## MnHg2PN4 in No. 42
DFT-LDA results
maximum atom-resolved spin moment: 3.320 Bohr magnetons

## amorphous Te-In-Ge (12 at.% In and 11 at.% Ge, balance Te)
r2SCAN+rVV10 results
remark: a learned potential made the glass
harmonic cV at 500 K: 0.206 J/(g K)
harmonic cV at 600 K: 0.207 J/(g K)

## FeCrV4 in No. 123
r²SCAN results
ρ_calc: 6.84 g/cm3

## PrSO4Cl in No. 14
r²SCAN results
hole effective mass along the a axis: 0.91 m_e
mh* (⊥ ab plane): 8.6 m_e
hole mass along the b-axis: 8.9 m_e

## amorphous Ga51Si29W20 oxide
r2SCAN+rVV10 results
remark: a learned potential made the glass
harmonic cV at 100 K: 0.194 J/(g K)
harmonic cV at 150 K: 0.283 J/(g K)
harmonic cV at 200 K: 0.353 J/(g K)
harmonic cV at 250 K: 0.408 J/(g K)
harmonic cV at 300 K: 0.452 J/(g K)
harmonic cV at 400 K: 0.515 J/(g K)

## Ba2BrCl3 in P-4m2
r2SCAN+rVV10 results
average partial charge on barium by Bader partitioning: 1.62 e
average partial charge on bromine by Bader partitioning: -0.77 e
average partial charge on chlorine by Bader partitioning: -0.82 e

## Si3Ge(210) [diamond structure (310)]/RbHoO2(10-11)
r2SCAN+rVV10 with HSE06 band edges results
remark: 4f levels left out
ΔEv (film relative to the substrate): 3.60 eV
ΔEc (film relative to the substrate): -0.64 eV

## ZrNbMoN3 in P-3m1, Sn substituting for Mo, 1 in 8
v2-sregTM results
near-Fermi-level density of states (DOS, window half-width ≈ 0.4 eV): 0.395 states/eV per atom